Calculated properties

We ran DFT-PBEsol on Li2CdGeS3Se in Cm, #8 and found that its volume of the unit cell is 344.0 Å³, its number of atoms in the cell is 16 and its volume per atom is 21.50 Å³.